When Sr3Mn2O5 (Immm, #71) is calculated with PBEsol, the volume is 13.9 Å³ per atom.

We ran r²SCAN+rVV10 on trigonal Te(10-10) deposited on hexagonal MoSe2(0001) and found that its work of separation is 0.29 J/m², its shortest distance across is 3.49 Å and its interface dipole is -0.09 eV.

When LaZnSn (P63/mmc, #194) is calculated with r²SCAN+SOC (remark: The undoped crystal's own electrons and holes change the coefficient by 10 μV/K or more up to 10²⁰ per cm³ at 300 K, up to 10²¹ at 600 K and up to 10²¹ at 900 K, and the second set's often at heavier doping and lower temperature too. Those values, of which some even have their sign reversed, hang on the overlap, and on giving electrons and holes the same relaxation time. r2SCAN can close a real gap. HSE06 gives these bands no gap), the undoped carriers of each sign (300 K) is 4e+20 per cm³, the undoped carriers of each sign (600 K) is 4.3e+20 per cm³ and the undoped carriers of each sign (900 K) is 4.9e+20 per cm³.

When FeRhS4 (P21/c) is calculated with r2SCAN, the field gradient Vzz (Fe) is -2.62 ×10²¹ V/m², the field gradient's asymmetry (Fe) is 0.06, the field gradient Vzz (Rh) is -2.67 ×10²¹ V/m² and the field gradient's asymmetry (Rh) is 0.06.

When a V(Cl) center in InSb2S4Cl (C2/m, #12) is calculated with r²SCAN+rVV10 with HSE06 band edges (remark: further charges may be stable), the zero phonon line (hole capture at charge -1) is 1.85 eV, the relaxation energy (hole capture at charge -1) is 0.99 eV, the mean phonon energy (hole capture at charge -1) is 17 meV, the lower bound on the Huang Rhys factor (hole capture at charge -1) is 56.6, the classical barrier to nonradiative capture (hole capture at charge -1) is 0.19 eV and the emission peak if radiative (hole capture at charge -1) is 0.87 eV.

When Na4U3NpN8 (R-3m, #166) is calculated with r2SCAN, the cohesive energy is 5.20 eV/atom, the density is 7.98 g/cm³ and the formation energy with spin-orbit coupling is -1.274 eV/atom.

We ran Boltzmann equation in r²SCAN on Ge5P6 (C2/m, #12) (temperature: 300) and found that its mean lattice thermal conductivity at 300 K by the Boltzmann equation in r2SCAN is 20.16 W/(m K), its lattice thermal conductivity in r2SCAN at 300 K in the worst direction is 2.03 W/(m K), its ratio of the lattice thermal conductivity in r2SCAN at 300 K in the best direction to that in the worst is 23.0, its mean width of the phonons, as a share of their frequency, in r2SCAN at 300 K is 0.5 % and its share of the lattice thermal conductivity that is tunnelling between modes at 300 K by the Boltzmann equation in r2SCAN is 0.48 %.

When MnTiN2 (I41/amd, #141) is calculated with r2SCAN, the permittivity at 633 nm (ε1) is -2.3 and the permittivity at 633 nm (ε2) is 7.2.

We ran r2SCAN on CaEu2B10O19 (C2, #5) and found that its formation energy is -2.80 eV per atom.

We ran TPSS on Hf2Ir2Co2ZnIn (P-4m2, #115) and found that its density of states within about 0.2 eV of the Fermi level is 0.329 states/eV per atom, its spin polarisation near the Fermi level is 74.13 % and its largest spin moment on one atom is 0.786 μB.

When zirconium fluoride (P-1, #2) is calculated with r2SCAN, the vibrational free energy (50 K) is 56 meV/atom, the vibrational free energy (100 K) is 55 meV/atom, the vibrational free energy (200 K) is 44 meV/atom, the vibrational free energy (298 K) is 26 meV/atom, the vibrational free energy (600 K) is -68 meV/atom and the vibrational free energy (1000 K) is -251 meV/atom.

We ran r²SCAN+U on La4MgTi3O12 (P-1, #2) and found that its magnetic moment is 0.10 μB per atom.

When Ba2IrAgN (P4/mmm, #123) is calculated with LDA, the theoretical band gap is 0.00 eV.

We ran r2SCAN on NbCr2C2 (P63/mmc) and found that its formation energy is -0.19 eV per atom.

We ran PBEsol on lithium triniobate (P21/c, #14) and found that its formation energy is -2.68 eV per atom.

When Hg4BrCl5I2 (Fmm2) is calculated with PET-OMAD-S+D3(BJ) (machine-learned potential) (remark: doubtful: it relaxed to a cell whose proportions differ from the given one's by over 8%), the volume is 28.2 Å³ per atom.